compound, symmetry, method, unit cell volume [Å³], number of atoms in the cell, volume per atom [Å³]
tetragonal AcFeSiH, #129, r2SCAN, 145.9, 8, 18.24